Calculations on Cu5F14 in P-1 with r2SCAN meta-GGA yield a unit cell volume (Z = 1) of 209.6 Å³.
Calculations on La2AuAg3 in Pmm2 with MACE-MPA-0 (machine-learned potential) yield a volume of the unit cell (Z = 1) of 149.8 Å³.
Calculations on Hf2TaSn in Cmcm with HSE06 hybrid DFT yield a unit cell volume of 328.1 Å³, a number of formula units Z of 4 and a volume per atom of 20.51 Å³.
Calculations on CH3PCl3 in P1 with r2SCAN meta-GGA yield a volume of the conventional unit cell (Z = 2) of 321.0 Å³.